First-principles data

We ran PET-OMat-S (machine-learned potential) on HgZn3S4 (space group R3m) and found that its cell volume V (hexagonal axes) is 521.9 Å³, its number of formula units Z is 3 and its volume per atom is 21.75 Å³.

We ran r2SCAN on B1 CdTe and found that its unit cell volume (8 atoms) is 226.0 Å³ and its volume per atom is 28.25 Å³.

When Fe1 La2 O6 Sn1 (space group R-3, rhombohedral) is calculated with r2SCAN (remark: not the ground state), the conventional cell volume (hexagonal axes) is 392.2 Å³ and the number of formula units Z is 3.

We ran r2SCAN+rVV10 on Mg1 Mo1 O6 Ra2 (space group P6<sub>3</sub>mc, hexagonal) and found that its volume of the conventional unit cell is 286.4 Å³ and its number of formula units Z is 2.